DFT results

Calculations on OsBr2Cl8 in C2/m, #12 with r2SCAN+rVV10 yield a magnetic moment of 0.00 μB per formula unit.
With r²SCAN, we obtain for SrCaGe in Pnma a total magnetic moment of 0.00 μB per formula unit.
Calculations on RbAgHfTe2S in P21/m, #11 with r2SCAN+rVV10 yield a total magnetization per formula unit of 0.00 μ_B.
Calculations on Ca2RhAg in Fm-3m, #225 with r²SCAN yield a total magnetic moment per formula unit of 0.00 μB.
With r2SCAN+U, we obtain for Bi2Mn2O7 in I-42d, #122 a total magnetization per formula unit of 0.00 μ_B.
With DFT-LDA, we obtain for CoNiPd2 in P-6m2, #187 (remark: another spin order may be lower) a total magnetic moment of 3.23 μB/formula unit.
With r²SCAN, we obtain for CdAs2 in I4122, #98 a net magnetic moment of 0.00 μB/formula unit.
With r²SCAN, we obtain for Cu3Nb2O8 in P-1, #2 a magnetic moment of 0.00 μB per formula unit.
With r²SCAN, we obtain for AgCrS2 in R-3m a total magnetic moment of 0.00 μB/formula unit.
Calculations on NdNbB2S in P3m1, #156 with GGA-PBE (remark: 4f moments left out) yield a magnetic moment per formula unit of 0.00 μB.
Calculations on InWO4 in P-1, #2 with r²SCAN yield a magnetic moment of 0.00 μB per formula unit.
With r2SCAN+U, we obtain for Cs9Cr5O12Cl12 in I4/m, #87 (remark: the magnetic order is undecided) a magnetic moment of 3.00 μB/formula unit.
Calculations on Li3Sr3W2N7 in R-3m with r²SCAN yield a net moment per formula unit of 0.00 μB.
With PBE+U, we obtain for CsTl2VF6 in R-3, #148 a net magnetic moment of 0.00 μB/formula unit.
Calculations on LiEu4Ti3O12 in P-1, #2 with r²SCAN yield a magnetic moment of 25.0 μB/formula unit.
With r2SCAN+U, we obtain for Cu2VO5 in P21/c, #14 a total magnetic moment of 0.00 μB per formula unit.
Calculations on half-Heusler ZrRuTe with r2SCAN+rVV10 yield a magnetic moment of 0.00 μB/formula unit.
With GGA-PBE, we obtain for Cu2FeS4 in P-42m, #111 a magnetic moment of 0.00 μB/formula unit.
With GGA-PBEsol, we obtain for InSn2Bi in I-42d, #122 a total magnetization per formula unit of 0.00 μ_B.
With r²SCAN, we obtain for LaY2Ti4N8 in I4/mmm, #139 a total magnetic moment of 0.00 μB per formula unit.
With PBEsol+SOC, we obtain for wurtz-stannite MnCu2SiS4 (remark: other calculations of this phase find no net moment) a magnetic moment of 5.00 μB/formula unit.
Calculations on Ni4O3F2 in P-3m1, #164 with GGA-PBE yield a total magnetic moment of 0.00 μB per formula unit.
Calculations on MgAgAs-type HfNiSn with GGA-PBE yield a total spin moment per formula unit of 0.00 μB.
With r²SCAN, we obtain for Ti3Pd2 in P4/mmm, #123 (remark: the magnetic order is undecided) a net moment per formula unit of 0.51 μB.